Calculated properties

## tetragonal Nb1 O4 Sr2 in No. 139
AM05 results
cell volume (14 atoms): 205.2 Å³
volume per atom: 14.66 Å³

## hexagonal Ge3 Hf3 N8 in No. 174
MACE-MPA-0 (machine-learned potential) results
cell volume: 207.2 Å³
number of formula units Z: 1

## monoclinic Ni1 P3 Si3 in No. 4
r2SCAN meta-GGA results
cell volume: 444.6 Å³
number of formula units Z: 4

## hexagonal N2 W1 Y1 in No. 194
r2SCAN meta-GGA results
cell volume: 93.04 Å³
number of formula units Z: 2
volume per atom: 11.63 Å³